{"compound": "Y₄Al₂O₉", "space_group": "P2₁/c", "system": "(110)-oriented surface, outermost layer O (out of 3 O), subsurface Y, 2 O (out of 3 O) and O", "method": "r2SCAN", "height of occupied surface states above the valence-band maximum (VBM) [eV]": 0.77, "energy separation of unfilled surface states below the conduction-band bottom [eV]": 0.65, "direction-averaged surface stress (tensile positive) [N/m]": 0.7}